DFT results

| Compound | Space group | Method | Result |
|---|---|---|---|
| Hf2Fe2In | Cmmm | r2SCAN | energy above hull 132 meV/atom; cohesive energy 5.01 eV/atom; states at Fermi level 0.62 per eV per atom; unenhanced Sommerfeld coefficient 7.25 mJ/(mol K²); density 10.95 g/cm³; formation energy with spin-orbit coupling -0.129 eV/atom |
| La2Y3Rh2 | C2/m | r2SCAN | energy above hull 15 meV/atom; cohesive energy 5.00 eV/atom; states at Fermi level 0.90 per eV per atom; unenhanced Sommerfeld coefficient 14.91 mJ/(mol K²); density 6.30 g/cm³ |
| CaCoIr2Ga4 | R-3m | r2SCAN | energy above hull 68 meV/atom; cohesive energy 4.53 eV/atom; states at Fermi level 0.36 per eV per atom; unenhanced Sommerfeld coefficient 6.88 mJ/(mol K²); density 9.59 g/cm³; formation energy with spin-orbit coupling -0.471 eV/atom |
| ZrTiPbO2 | Cmcm | PBEsol+DMFT | electronic heat capacity coefficient γ 31.580 mJ/(mol K²) |
| α-AgCuPO4 | - | r2SCAN | vibrational entropy (50 K) 19.6 J/(mol K); vibrational entropy (100 K) 53.2 J/(mol K); vibrational entropy (200 K) 111.3 J/(mol K); vibrational entropy (298 K) 156.8 J/(mol K); vibrational entropy (600 K) 256.2 J/(mol K); vibrational entropy (1000 K) 338.8 J/(mol K) |
| NaPO3NH3 | P63 | r2SCAN | vibrational entropy (50 K) 6.3 J/(mol K); vibrational entropy (100 K) 27.9 J/(mol K); vibrational entropy (200 K) 74.7 J/(mol K); vibrational entropy (298 K) 115.2 J/(mol K); vibrational entropy (600 K) 209.7 J/(mol K); vibrational entropy (1000 K) 297.9 J/(mol K) |
| Ba2AgO2F2 | I4/mmm | r2SCAN | energy above hull 10 meV/atom; cohesive energy 4.76 eV/atom; states at Fermi level 0.08 per eV per atom; unenhanced Sommerfeld coefficient 1.40 mJ/(mol K²); density 5.97 g/cm³ |
| Au3Ni5 | I-4m2 | PBEsol+DMFT | electronic heat capacity coefficient γ 107.84 mJ/(mol K²) |
| half-Heusler PrPtBi | - | ab initio molecular dynamics (r2SCAN, at a learned potential's melting point) | heat of fusion by ab initio dynamics 110.4 kJ/mol; change of volume on melting 4.8 %; volume of the crystal at the calculated melting point, by ab initio dynamics 28.84 Å³ per atom; density of the melt at the calculated melting point, by ab initio dynamics 9.98 g/cm³; mean diffusion coefficient of the melt's atoms at the calculated melting point, by ab initio dynamics 1.9 10⁻⁵ cm²/s; density of states at the Fermi level of the melt at the calculated melting point, by ab initio dynamics 0.53 per eV and atom |
| ordered Sn0.2Si0.8 | C2/m | PBEsol | lowest optical phonon at the zone centre (negative if imaginary) 60.89 cm⁻¹; mean linear thermal expansion coefficient at 300 K 2.455 10⁻⁶/K; mean Grüneisen parameter at 300 K 0.376; heat capacity at constant pressure at 300 K 21.02 J/(mol K); entropy at 298.15 K 24.68 J/(mol K) |
| Ca4Nb2O9 | P21/c | r2SCAN | vibrational entropy (50 K) 15 J/(mol K); vibrational entropy (100 K) 68 J/(mol K); vibrational entropy (200 K) 194 J/(mol K); vibrational entropy (298 K) 300 J/(mol K); vibrational entropy (600 K) 528 J/(mol K); vibrational entropy (1000 K) 712 J/(mol K) |
| CaZn2F6 | P-31m | r2SCAN | vibrational entropy (50 K) 16.2 J/(mol K); vibrational entropy (100 K) 60.3 J/(mol K); vibrational entropy (200 K) 153.9 J/(mol K); vibrational entropy (298 K) 226.8 J/(mol K); vibrational entropy (600 K) 371.7 J/(mol K); vibrational entropy (1000 K) 484.2 J/(mol K) |
| Ta11Nb | Cmmm | r2SCAN | energy above hull 8 meV/atom; cohesive energy 7.83 eV/atom; states at Fermi level 1.25 per eV per atom; unenhanced Sommerfeld coefficient 35.4 mJ/(mol K²); density 15.96 g/cm³; formation energy with spin-orbit coupling -0.002 eV/atom |
| MnRu5Al10 | I4mm | PBEsol+DMFT | electronic heat capacity coefficient γ 60.72 mJ/(mol K²) |
| TaCr | Pm-3m | r2SCAN | mean linear thermal expansion coefficient at 300 K 6.373 10⁻⁶/K; mean Grüneisen parameter at 300 K 1.664; heat capacity at constant pressure at 300 K 48.04 J/(mol K); entropy at 298.15 K 61.22 J/(mol K) |
| C6H9N3S3 | P63/m | r2SCAN+rVV10 | isochoric heat capacity (50 K) 52 J/(mol K); isochoric heat capacity (100 K) 109 J/(mol K); isochoric heat capacity (200 K) 172 J/(mol K); isochoric heat capacity (298 K) 223 J/(mol K); isochoric heat capacity (600 K) 338 J/(mol K); isochoric heat capacity (1000 K) 416 J/(mol K) |
| Zr2Co6B | Fm-3m | r2SCAN | energy above hull 87 meV/atom; cohesive energy 5.35 eV/atom; states at Fermi level 0.36 per eV per atom; unenhanced Sommerfeld coefficient 7.56 mJ/(mol K²); density 8.54 g/cm³ |
| AlIn2N3 | Imm2 | PBEsol | lowest optical phonon at the zone centre (negative if imaginary) 107.7 cm⁻¹; mean linear thermal expansion coefficient at 300 K 3.664 10⁻⁶/K; mean Grüneisen parameter at 300 K 0.764; heat capacity at constant pressure at 300 K 109.92 J/(mol K); entropy at 298.15 K 111.84 J/(mol K) |
| ScHf4Zr3 | Pmm2 | r2SCAN | energy above hull 40 meV/atom; cohesive energy 5.80 eV/atom; states at Fermi level 0.84 per eV per atom; unenhanced Sommerfeld coefficient 15.84 mJ/(mol K²); density 9.47 g/cm³; formation energy with spin-orbit coupling 0.018 eV/atom |
| MgRhPdAl | F-43m | r2SCAN | energy above hull 78 meV/atom; cohesive energy 4.57 eV/atom; states at Fermi level 0.39 per eV per atom; unenhanced Sommerfeld coefficient 3.64 mJ/(mol K²); density 7.61 g/cm³ |
| FeNi14Si | P4/mmm | r2SCAN | energy above hull 31 meV/atom; cohesive energy 4.77 eV/atom; states at Fermi level 1.14 per eV per atom; unenhanced Sommerfeld coefficient 42.9 mJ/(mol K²); density 8.88 g/cm³ |
| Sr3MnTiO7 | I4mm | r2SCAN+U | isochoric heat capacity (50 K) 36 J/(mol K); isochoric heat capacity (100 K) 108 J/(mol K); isochoric heat capacity (200 K) 199 J/(mol K); isochoric heat capacity (298 K) 242 J/(mol K); isochoric heat capacity (600 K) 282 J/(mol K); isochoric heat capacity (1000 K) 293 J/(mol K) |
| Zr2ReIn | P4/mmm | r2SCAN, quasi-harmonic to first order, at constant pressure, with the electrons' part, if any | heat capacity at constant pressure at 300 K by r2SCAN 97.6 J/(mol K) |
| Mn3Ir4Ga | Pmmm | r2SCAN | energy above hull 40 meV/atom; cohesive energy 5.58 eV/atom; states at Fermi level 0.47 per eV per atom; unenhanced Sommerfeld coefficient 8.96 mJ/(mol K²); density 14.98 g/cm³; formation energy with spin-orbit coupling -0.430 eV/atom |